{"compound": "Dy6H8S5", "space_group": "R-3m", "method": "r²SCAN+rVV10", "unit-cell volume (hexagonal axes, Z = 3) [Å³]": 779.8}
{"compound": "hexagonal NiSe", "space_group": "P63/mmc", "method": "GGA-PBEsol", "volume of the unit cell (Z = 2) [Å³]": 58.84}
{"compound": "MgHf2Ta2C2", "space_group": "P63/mmc", "method": "r²SCAN", "unit cell volume [Å³]": 222.7, "number of formula units Z": 2}
{"compound": "Ge2N3H", "space_group": "P-3", "method": "r²SCAN", "unit-cell volume [Å³]": 520.6, "number of atoms in the cell": 36, "volume per atom [Å³]": 14.46}
{"compound": "Zr2HgAl", "space_group": "Amm2", "method": "PET-OMat-S (machine-learned potential)", "unit cell volume [Å³]": 167.5, "number of atoms in the cell": 8}
{"compound": "CaPtGa2Al", "space_group": "Imm2", "method": "r²SCAN", "volume of the conventional unit cell (Z = 2) [Å³]": 191.8}
{"compound": "Ba2BiAlO6", "space_group": "P21/m", "method": "r²SCAN", "cell volume [Å³]": 352.0, "number of formula units Z": 2}
{"compound": "Ag2CaGeCl6", "space_group": "R3", "method": "LDA", "cell volume V (hexagonal axes) [Å³]": 693.0, "number of formula units Z": 3}
{"compound": "TaRh2Al", "space_group": "P4/mmm", "method": "LDA", "cell volume [Å³]": 56.02, "number of formula units Z": 1}
{"compound": "Ag8CuSb3", "space_group": "P3m1", "method": "r²SCAN", "unit cell volume (12 atoms) [Å³]": 237.7}
{"compound": "LiHfIrSn", "space_group": "F-43m", "method": "r²SCAN", "unit cell volume (Z = 4) [Å³]": 264.2, "volume per atom [Å³]": 16.51}
{"compound": "Ti2Sn3S10", "space_group": "C2/m", "method": "rev-vdW-DF2", "unit cell volume (30 atoms) [Å³]": 654.9}
{"compound": "KNaCaBr4", "space_group": "Imma", "method": "r²SCAN+rVV10", "unit cell volume [Å³]": 978.6, "number of formula units Z": 4}
{"compound": "B2 ScRu", "space_group": "Pm-3m", "method": "r²SCAN", "unit cell volume (Z = 1) [Å³]": 32.73, "volume per atom [Å³]": 16.36}
{"compound": "TiW3CN3", "space_group": "Amm2", "method": "MACE-MPA-0 (machine-learned potential)", "cell volume V (Z = 2) [Å³]": 159.1, "volume per atom [Å³]": 9.942}
{"compound": "rutile-type silica", "method": "PET-OMat-S (machine-learned potential)", "cell volume (6 atoms) [Å³]": 48.30}
{"compound": "Rb2PtH6", "space_group": "Fm-3m", "method": "HSE", "cell volume V [Å³]": 625.3, "number of formula units Z": 4, "volume per atom [Å³]": 17.37}
{"compound": "YInGa2N4", "space_group": "I-4", "method": "PET-MAD-S 1.6 (machine-learned potential)", "cell volume [Å³]": 221.7, "number of formula units Z": 2}
{"compound": "Co2NiSi6", "space_group": "P-3m1", "method": "GFN1-xTB (tight binding)", "volume of the conventional unit cell (9 atoms) [Å³]": 125.9}
{"compound": "C2H6Hg2O6S2", "space_group": "C2/c", "method": "MACE-MPA-0+D3(BJ) (machine-learned potential)", "volume of the conventional unit cell (72 atoms) [Å³]": 946.7, "volume per atom [Å³]": 13.15}
{"compound": "HfIrCuAl", "space_group": "Imm2", "method": "GGA-PBEsol", "volume of the unit cell (8 atoms) [Å³]": 120.9, "volume per atom [Å³]": 15.11}
{"compound": "Hf2MoWO10", "space_group": "Pm", "method": "GGA-PBEsol", "unit cell volume [Å³]": 242.4, "number of formula units Z": 1, "volume per atom [Å³]": 17.32}
{"compound": "Y4HfN5", "space_group": "I4/m", "method": "GGA-PBEsol", "cell volume (20 atoms) [Å³]": 271.5}
{"compound": "InGaF6", "space_group": "R-3", "method": "LDA", "unit cell volume (hexagonal axes, 24 atoms) [Å³]": 289.0}